{"formula": "PdN2Se", "sg": "Cmcm", "xc": "r2SCAN+rVV10", "spectral position of the reflectivity minimum [nm]": 520, "reflectance R(λ_dip) [%]": 18}
{"formula": "HfPd2Pt", "sg": "I4/mmm", "xc": "r2SCAN", "spectral position of the reflectivity minimum [nm]": 720, "reflectance R(λ_dip) [%]": 45}
{"formula": "ScZrPdCu", "sg": "F-43m", "xc": "r2SCAN", "spectral position of the reflectivity minimum [nm]": 430, "reflectance R(λ_dip) [%]": 30}
{"formula": "cubic GaV4S8", "xc": "r2SCAN", "spectral position of the reflectivity minimum [nm]": 400, "reflectance R(λ_dip) [%]": 28}
{"formula": "Sr2PtAgSn2", "sg": "Pmc21", "xc": "r2SCAN", "spectral position of the reflectivity minimum [nm]": 610, "reflectance R(λ_dip) [%]": 36}
{"formula": "CaMgAu4", "sg": "C2/m", "xc": "r2SCAN", "spectral position of the reflectivity minimum [nm]": 700, "reflectance R(λ_dip) [%]": 62}
{"formula": "Y2MgPd2", "sg": "Immm", "xc": "r2SCAN", "spectral position of the reflectivity minimum [nm]": 420, "reflectance R(λ_dip) [%]": 35}
{"formula": "NbNi2Zn", "sg": "Fm-3m", "xc": "r2SCAN", "spectral position of the reflectivity minimum [nm]": 460, "reflectance R(λ_dip) [%]": 51}